Tb(NO3)3 in P21/c was studied in r2SCAN+rVV10, where its average QTAIM charge of Tb equals 2.30 e, its average QTAIM charge of N equals 0.90 e and its average QTAIM charge of O equals -0.56 e.